When stannite-type Cu<sub>2</sub>CdGeTe<sub>4</sub> is calculated with r2SCAN, the cell volume is 458.7 Å³ and the number of atoms in the cell is 16.
We ran PET-OMAD-S (machine-learned potential) on triclinic ordered Zn<sub>0.375</sub>Hg<sub>0.625</sub>Se<sub>0.5</sub>Te<sub>0.5</sub> (space group P1, #1) and found that its cell volume (16 atoms) is 462.4 Å³.
When monoclinic Ag3 In1 Sr2 (space group Cm, #8) is calculated with PET-OMat-S (machine-learned potential), the cell volume is 328.4 Å³ and the number of atoms in the cell is 12.
We ran mBEEF on monoclinic Ag2 Au3 In1 (space group C2, #5) and found that its cell volume is 212.5 Å³ and its number of formula units Z is 2.
We ran PBEsol on trigonal C4 Ti3 Zr3 (space group P3m1, #156) and found that its cell volume is 137.9 Å³, its number of formula units Z is 1 and its volume per atom is 13.79 Å³.
When tetragonal Fe2 N1 Ni1 Zn1 (space group P4/mmm, #123) is calculated with N12, the cell volume (5 atoms) is 51.52 Å³.
When cubic Ag1 B4 Pd12 (space group Im-3, #204) is calculated with r2SCAN, the cell volume is 470.9 Å³ and the number of formula units Z is 2.
We ran r2SCAN+rVV10 on pyrochlore Sc<sub>2</sub>Si<sub>2</sub>O<sub>7</sub> and found that its cell volume (88 atoms) is 796.4 Å³ and its volume per atom is 9.050 Å³.
When Mg3SiTe (space group Pm-3m) is calculated with PET-OMAD-S (machine-learned potential), the cell volume (Z = 1) is 125.2 Å³.
When tetragonal Be2 Nb4 Si1 Zr1 (space group I4/mcm, #140) is calculated with r2SCAN, the cell volume is 501.8 Å³, the number of formula units Z is 4 and the volume per atom is 15.68 Å³.
When monoclinic F8 Rb2 Rh1 (space group C2/m, #12) is calculated with r2SCAN, the cell volume (Z = 2) is 441.1 Å³.
We ran PET-OMAD-S (machine-learned potential) on tetragonal Al1 In1 Mg6 (space group P4/mmm, #123) and found that its cell volume is 169.9 Å³ and its number of formula units Z is 1.
We ran SG4 on orthorhombic As1 B5 N3 P1 (space group Imm2, #44) and found that its cell volume is 163.9 Å³ and its number of formula units Z is 2.
We ran r2SCAN on orthorhombic Hf1 O8 Ti2 W1 (space group Imm2, #44) and found that its cell volume (Z = 2) is 269.3 Å³.
We ran optPBE-vdW on tetragonal ordered Mg<sub>0.5</sub>Cd<sub>0.5</sub>GeP<sub>2</sub> (space group I-4, #82) and found that its cell volume (16 atoms) is 368.8 Å³.
We ran r2SCAN on orthorhombic Ge1 Ir2 Y2 (space group Immm, #71) and found that its cell volume (Z = 2) is 200.3 Å³ and its volume per atom is 20.03 Å³.